Calculated properties

crystal  symmetry  theory  result
V$_{2}$GeN  P6$_{3}$/mmc, no. 194  r2SCAN meta-GGA  absorptive part of the interband relative permittivity at 0.5 eV 64; absorptive part of the interband relative permittivity at 0.75 eV 61; absorptive part of the interband relative permittivity at 1 eV 47; absorptive part of the interband relative permittivity at 1.25 eV 39; absorptive part of the interband relative permittivity at 1.5 eV 34; absorptive part of the interband relative permittivity at 2 eV 16
La$_{3}$Pd$_{4}$Si$_{2}$  C2/m, no. 12  r2SCAN meta-GGA  absorptive part of the interband relative permittivity at 0.5 eV 62; absorptive part of the interband relative permittivity at 0.75 eV 35; absorptive part of the interband relative permittivity at 1 eV 28; absorptive part of the interband relative permittivity at 1.25 eV 24; absorptive part of the interband relative permittivity at 1.5 eV 18; absorptive part of the interband relative permittivity at 2 eV 14
KHPo  Pm  r²SCAN+rVV10  absorptive part of the interband relative permittivity at 3 eV 0.22; absorptive part of the interband relative permittivity at 5 eV 6.8
V$_{2}$Re  I4/mmm, no. 139  r2SCAN meta-GGA  absorptive part of the interband relative permittivity at 0.5 eV 31; absorptive part of the interband relative permittivity at 0.75 eV 37; absorptive part of the interband relative permittivity at 1 eV 52; absorptive part of the interband relative permittivity at 1.25 eV 39; absorptive part of the interband relative permittivity at 1.5 eV 31; absorptive part of the interband relative permittivity at 2 eV 26